Computed values

compound  method  result
Al₀.₂₅Ga₀.₇₅N/In₀.₁₈₇₅Al₀.₈₁₂₅N heterostructure on a (0001) ZnO substrate  HSE06 with spin–orbit coupling  computed band gap E_g of Al₀.₂₅Ga₀.₇₅N 3.45 eV
In₀.₁₂₅Al₀.₄₃₇₅Ga₀.₄₃₇₅N/In₀.₁₈₇₅Al₀.₈₁₂₅N heterostructure on a (0001) Mg₀.₁₈₇₅Zn₀.₈₁₂₅O substrate  HSE06 with spin–orbit coupling  computed band gap E_g of In₀.₁₂₅Al₀.₄₃₇₅Ga₀.₄₃₇₅N 3.398 eV; computed band gap E_g of In₀.₁₈₇₅Al₀.₈₁₂₅N 3.665 eV
La₀.₅Y₀.₅Ga₀.₅Lu₀.₅O₃/LaAl₀.₅Sc₀.₅O₃ heterostructure on a (001) Ca₀.₅Pb₀.₅Sn₀.₅Ti₀.₅O₃ substrate  a dielectric-dependent hybrid with spin–orbit coupling  computed band gap E_g of La₀.₅Y₀.₅Ga₀.₅Lu₀.₅O₃ 6.645 eV; computed band gap E_g of LaAl₀.₅Sc₀.₅O₃ 6.331 eV